Calculated properties

At the r2SCAN+rVV10 level, the cobalt gallium tantalum sulfide CoGaTaS$_{5}$ [P-1] shows a cell volume V of 614.1 Å³ and a number of atoms in the cell of 32.